Calculated properties

| Compound | Space group | Theory | Result |
|---|---|---|---|
| AsSeI | P21/m | rVV10 | unit cell volume 186.6 Å³; number of formula units Z 2; volume per atom 31.10 Å³ |
| cubic perovskite caesium calcium fluoride | - | r²SCAN0 | unit cell volume 91.35 Å³; number of formula units Z 1; volume per atom 18.27 Å³ |
| dilithium carbonate | P6$_1$, #169 | PBE0 | unit cell volume 337.7 Å³; number of atoms in the cell 36 |
| ferroelectric orthorhombic hafnium dioxide | - | PET-OMAD-S (machine-learned potential) | unit cell volume 131.1 Å³; number of atoms in the cell 12 |
| Al$_3$Fe$_2$Ga | C2, #5 | r2SCAN meta-GGA | unit cell volume 150.3 Å³; number of formula units Z 2; volume per atom 12.53 Å³ |
| CrMoO$_6$ | Pm, #6 | rVV10 | unit cell volume 98.68 Å³; number of formula units Z 1 |
| Cs$_2$Hg$_3$Sn$_2$ | P$\bar{4}$3m, #215 | r2SCAN meta-GGA | unit cell volume (14 atoms) 590.7 Å³ |
| B$_2$Pt$_5$ | C2/m, #12 | r2SCAN meta-GGA | unit cell volume (Z = 2) 184.2 Å³ |